HSE06 with spin–orbit coupling predicts that Cu2SnSeS2 (space group Cmc21, No. 36) has a maximum hole effective mass over all directions of 2.0 mₑ, a m*_DOS,h of 0.95 mₑ and a VB effective density of states at 300 K of 2.3e+19 cm⁻³.

HSE06 with spin–orbit coupling predicts that Ba3RuO7 (space group P4/mbm, No. 127) has a maximum hole effective mass over all directions of 2.3 mₑ, a m*_DOS,h of 2.9 mₑ and a VB effective density of states at 300 K of 1.2e+20 cm⁻³.